Calculated properties

MACE-MPA-0 (machine-learned potential) gives Be3ZnSTeSe2 (space group Cm) a volume of the unit cell of 313.7 Å³ and a number of formula units Z of 2.